Computed values

We ran MS1 on orthorhombic CTe<sub>2</sub> (Pbcn) (remark: doubtful) and found that its hole mass (harmonic mean over directions) is 0.400 m_e. We ran PBEsol on monoclinic MgHg<sub>2</sub>S<sub>3</sub> (Cm) (Cm order) and found that its hole mass (harmonic mean over directions) is 0.181 m_e and its energy relative to the Cc order is 1.094 meV/atom. When tetragonal AsVO<sub>4</sub> (I4<sub>1</sub>/amd) is calculated with rSCAN, the hole mass (harmonic mean over directions) is 0.526 m_e. We ran optB88-vdW on Hf2S3Se (Pm) and found that its hole mass (harmonic mean over directions) is 0.339 m_e. We ran vdW-DF-C09 on monoclinic Sb<sub>4</sub>S<sub>5</sub> (P2<sub>1</sub>) and found that its hole mass (harmonic mean over directions) is 1.591 m_e. We ran r2SCAN+D3(BJ)-ATM on trigonal KRhSe<sub>2</sub> (P-3m1) and found that its hole mass (harmonic mean over directions) is 1.421 m_e. We ran r²SCAN on RhC6N6H3 (P-31m) (remark: doubtful) and found that its hole mass (harmonic mean over directions) is 2.841 m_e. We ran r2SCAN+D3(BJ) on tetragonal MgCu<sub>2</sub>F<sub>12</sub> (P-4m2) (at 1 GPa) and found that its hole mass (harmonic mean over directions) is 1.843 m_e. We ran OFR2 on monoclinic Cd<sub>4</sub>SnSiO<sub>8</sub> (P2/m) and found that its hole mass (harmonic mean over directions) is 4.915 m_e. When trigonal Pb<sub>4</sub>HgZnTe<sub>6</sub> (P3m1) is calculated with r²SCAN, the hole mass (harmonic mean over directions) is 0.500 m_e. We ran TASK on orthorhombic ZnSiO<sub>3</sub> (Amm2) (remark: doubtful) and found that its hole mass (harmonic mean over directions) is 1.972 m_e. We ran PBEsol on trigonal InAlW<sub>2</sub>O<sub>8</sub> (P-3m1) (remark: doubtful) and found that its hole mass (harmonic mean over directions) is 2.901 m_e. When monoclinic Mg<sub>2</sub>Zn<sub>2</sub>Se<sub>3</sub>Te (C2) is calculated with r²SCAN, the hole mass (harmonic mean over directions) is 0.403 m_e, the shear modulus (Hill average) is 21.19 GPa, the Young's modulus (Hill average) is 56.05 GPa, the Poisson's ratio (Hill average) is 0.323 and the longitudinal speed of sound in a polycrystal is 4.320 km/s. When orthorhombic Ga<sub>4</sub>AlAsP<sub>4</sub> (Imm2) (+2.25% shear strain between [100] and [010]) is calculated with SCAN+rVV10, the hole mass (harmonic mean over directions) is 0.237 m_e. When monoclinic CuCdAlS<sub>3</sub> (Cm) is calculated with r2SCAN-L (remark: doubtful), the hole mass (harmonic mean over directions) is 1.213 m_e. We ran rSCAN on a two-dimensional crystal of tetragonal SiSe<sub>2</sub> (P-4m2) (1 layer) and found that its hole mass (harmonic mean over directions) is 0.522 m_e.